BaAuSn3 (I4mm) was studied in r2SCAN meta-GGA, where its σ_abs/V for a small spherical nanoparticle in water at λ = 400–700 nm equals 13 μm²/μm³ and its σ_abs/V for a small spherical nanoparticle in water at λ = 700–1350 nm equals 4.3 μm²/μm³.